First-principles data

Q: What does DFT (r2SCAN) give for monoclinic LaRb2Te4Y (P2/m)?
A: The average bond length from Rb to its 6 closest atoms is 3.675 Å.